Calculated properties

With r²SCAN, we obtain for Hg2MoO6Se (space group Pbcm, orthorhombic) an electric field gradient Vzz at Mo of 4.48 ×10²¹ V/m², an EFG asymmetry parameter η at the Mo site of 0.26, an unsigned quadrupole coupling constant (QCC) of Mo of 2.39 MHz, a highest NQR transition frequency for Mo of 0.706 MHz, an electric field gradient Vzz at Se of -34.9 ×10²¹ V/m² and an EFG asymmetry parameter η at the Se site of 0.06.
With r²SCAN, we obtain for InAg5Sr (space group I-4m2, tetragonal) an electronic density of states near the Fermi level (within about 0.2 eV) of 0.355 states/eV per atom.
Calculations on NiCaF4 (space group C2/c, monoclinic) with r²SCAN+U yield an average Bader charge of Ca of 1.70 e, an average Bader charge of Ni of 1.49 e and an average Bader charge of F of -0.80 e.
Calculations on MgAu2 (space group Cmcm) with r²SCAN yield an imaginary part of the interband dielectric function at 0.5 eV of 56, an imaginary part of the interband dielectric function at 0.75 eV of 58, an imaginary part of the interband dielectric function at 1 eV of 37, an imaginary part of the interband dielectric function at 1.25 eV of 27, an imaginary part of the interband dielectric function at 1.5 eV of 21 and an imaginary part of the interband dielectric function at 2 eV of 11.
With r²SCAN+rVV10, we obtain for PdHo5Sb2 (space group Pnma, orthorhombic) a Fermi-level density of states of 0.55 per eV per atom.
With r²SCAN shifted to the HSE06 gap, we obtain for Ga2Se2S (space group Cc, monoclinic) a calculated absorption edge offset above Eg of 0.14 eV, a photon energy hν at the 10 per micron onset of direct absorption of 3.33 eV, an absorption coefficient at 589 nm from direct transitions of 0.82 per μm and an ideal solar conversion efficiency of a 0.5 micron thick PV cell without phonon-assisted absorption of 17.6 %.
With r²SCAN, we obtain for GaPt5Ti (space group P4/mmm, tetragonal) a Ti 3d electron count per atom (filled states) of 2.7, a centroid of the occupied Ti 3d PDOS (EF = 0) of -2.93 eV, a Pt 5d electron count per atom (filled states) of 9.0, a centroid of the occupied Pt 5d PDOS (EF = 0) of -3.41 eV, a Ga 4s electron count per atom (filled states) of 1.2 and a centroid of the occupied Ga 4s PDOS (EF = 0) of -7.37 eV.
With G0W0@r²SCAN (with r²SCAN's spin-orbit coupling added), we obtain for In2BaSb4 (space group Pnma, orthorhombic) a calculated spin-orbit-corrected G0W0 minimum direct gap of 0.59 eV and a calculated G₀W₀+SOC gap difference Eg(direct) − Eg(fundamental) of 0.06 eV.
With r²SCAN, we obtain for Pd3Rh3Ta2 (space group Pmmm, orthorhombic) a plasma energy ħω_p of 3.54 eV, a Fermi velocity vF (rms) of 4.00 ×10⁵ m/s, a ρλ of 18.9 ×10⁻¹⁶ Ω m², a smallest principal plasma frequency of 3.15 eV, a Drude plasma energy (maximum over directions) of 3.88 eV and a resistivity × MFP along the best axis of 14.5 ×10⁻¹⁶ Ω m².
With HSE06, we obtain for YBi15O24 (space group Pm) a calculated band gap Eg of 2.56 eV.
With r²SCAN, we obtain for perovskite dysprosium orthogallate (at 600 K) a phonon frequency at which cumulative κ_lat reaches 50% of the total of 66 cm-1 and a phonon frequency at which cumulative κ_lat reaches 90% of the total of 259 cm-1.
With r²SCAN+U, we obtain for CoFe(PO4)2 (space group P1) an E_hull of 68 meV atom⁻¹ and a density ρ of 3.59 g cm⁻³.